DFT results

At the DFT (PBE) level, Au₃Cu in Pm3̄m shows a cell volume (Z = 1) of 66.18 Å³ and a volume per atom of 16.55 Å³.

At the hybrid DFT (HSE06) level, GdCuO2 in R-3m shows a unit cell volume (hexagonal axes) of 193.6 Å³ and a number of atoms in the cell of 12.

According to r2SCAN+rVV10, HgSiTe in P3m1 has a unit cell volume (Z = 1) of 74.97 Å³ and a volume per atom of 24.99 Å³.

At the r2SCAN+rVV10 level, Ba₃PBr₂ in Fddd shows a volume of the unit cell (Z = 16) of 3434 Å³.